r2SCAN+rVV10 predicts that MgGaBi (F-43m) has a mean Bader charge (Mg) of 1.51 e, a mean Bader charge (Ga) of -0.31 e and a mean Bader charge (Bi) of -1.20 e.
r²SCAN gives Al3Ge (Pm-3m) a formation energy of 0.17 eV/atom.
r²SCAN predicts that Pd5Ag2Au5 (C2/m) has a bulk modulus of 156 GPa.
HSEsol gives Se substituting for Cl (site 3 of 6) in FeCl3 (P1) (1 in 24) a computed widest gap near the Fermi level of 1.898 eV, a computed gap between filled and empty levels of 1.898 eV, a net spin moment of the cell of 1 μB and a largest spin moment on one atom of 3.938 μB.
r²SCAN predicts that La2ZrIr4Ga3 (P-4m2) has a states at Fermi level with spin-orbit coupling of 0.54 per eV per atom.
HSE06 gives a phosphorus self-interstitial (P(i)) in ordered In0.75Al0.25P (P-43m) a transition level above valence band (+3/+1) of 0.10 eV, a transition level below conduction band (+3/+1) of 1.91 eV, a transition level above valence band (+1/0) of 1.18 eV, a transition level below conduction band (+1/0) of 0.82 eV, a transition level above valence band (0/-1) of 1.50 eV and a transition level below conduction band (0/-1) of 0.50 eV.
PBE gives calomel (mercury(I) chloride) (remark: the highest polar mode's) a TO phonon at Γ of 240 cm⁻¹.
HSE06 gives BiMnSnO6 (Pc) a sizes of the largest moments within atomic spheres (Mn) of 3.35 μB.
BEEF-vdW predicts that La2Sc4P2S (Cm) has a density of states within about 0.2 eV of the Fermi level of 1.014 states/eV per atom.
r2SCAN+rVV10 with HSE06 band edges predicts that MoTe2 on In2Se3-oct (remark: unreliable, as it has next to no gap) has an electron barrier from the lower sheet into the upper of 1.15 eV.
r²SCAN predicts that LaPtAl3 (Pnma) has an interband ε2 (0.5 eV) of 51, an interband ε2 (0.75 eV) of 39, an interband ε2 (1 eV) of 26, an interband ε2 (1.25 eV) of 20, an interband ε2 (1.5 eV) of 20 and an interband ε2 (2 eV) of 20.
r²SCAN predicts that ordered Zr0.25Ti0.75Sb0.5P0.5 (P3m1) has a plasma energy of 2.2 eV, a root mean square Fermi speed of 0.32 ×10⁶ m/s, a coupling weighted logarithmic mean phonon energy of 23 meV, a coupling weighted root mean square phonon energy of 28 meV, a lambda times mean square phonon energy of 120 meV² and a phonon energy below which half of lambda lies of 26 meV.
r²SCAN gives CaMg5Rh6 (Immm) a states at the Fermi level of 0.48 per eV per atom.
r2SCAN+rVV10 predicts that 1L-GeBi2Te4/1L-ZnPS3 has a binding energy of 13.44 meV/Å² and an interface dipole of 0.045 eV.
r²SCAN gives La3CrS6 (Pnnm) a bulk modulus of 78 GPa.
r2SCAN+rVV10 gives PrOI(001) on top of orthorhombic CsPbBr3(010) a work of separation of 0.236 J/m², a shortest distance across of 3.49 Å and an interface dipole of -0.432 eV.